{"formula": "BaGeSi3O9", "sg": "P-6c2, #188", "case": "300 K", "xc": "DFT (r2SCAN)", "κL [W/mK]": 4.3, "lattice thermal conductivity κl in the absence of isotopic disorder [W/mK]": 4.4, "κ_lat (grain size 100 nm) [W/mK]": 3.3, "lattice thermal diffusivity (D_lat) [mm²/s]": 2.1, "constant-volume heat capacity [MJ/(m³ K)]": 2.08, "heat-capacity-weighted mean anharmonic linewidth relative to frequency (%)": 1.5}